CaNa₂O₁₂P₄ (P4/nbm), hole carriers | HSE06 + spin-orbit coupling | Seebeck coefficient at 600 K (doping 1e+18 per cm³) 659 μV/K | Seebeck coefficient at 600 K (doping 1e+19 per cm³) 461 μV/K | Seebeck coefficient at 600 K (doping 1e+20 per cm³) 267 μV/K | Seebeck coefficient at 600 K (doping 1e+21 per cm³) 100 μV/K